First-principles data

Calculations on Mg6MnO8 [Fm-3m] (+1% uniaxial strain along [001], other dimensions held) with PBEsol yield a computed band gap of 2.21 eV.

With HSE06, we obtain for rubidium plutonium titanium bromide (RbPuTiBr$_6$) [#9] a computed band gap of 1.67 eV.

Calculations on intermetallic Mg$_2$AuRh [#225] (constrained to the Mg$_2$AuAg lattice) with HSE06 yield a computed band gap of 0.00 eV.

With HSE06, we obtain for PmH2Br [P-3m1] (remark: 4f levels left out) a computed band gap of 2.44 eV.

Calculations on zinc silicon nitride [#156] (external pressure of 9 GPa) with r²SCAN0 yield a computed band gap of 3.32 eV.

Calculations on barium indium telluride (BaIn$_2$Te$_4$) [#66] with HSE06 yield a computed band gap of 1.66 eV.

Calculations on orthorhombic palladium monogermanide with rSCAN yield a computed band gap of 0.00 eV.

With LDA, we obtain for Be1 P1 Sb3 Sn2 Zn1 [#1] (remark: doubtful: the gap is so narrow that the bands may be crossed or inverted) a computed band gap of 0.03 eV.

Calculations on O10 Sc2 Se3 [#14] with HSE06 yield a computed band gap of 5.67 eV.

With SOGGA, we obtain for Cd5ZnSe4Te2 [P3m1] a computed band gap of 0.00 eV.

Calculations on Be2 Cd3 S1 Te4 [#44] (external pressure of 4 GPa) with TASK yield a computed band gap of 2.29 eV.

Calculations on IrCoCu2Al6 [P-3m1] (P-3m1 order with 33% unlike pairs) with HSEsol yield a computed band gap of 0.00 eV.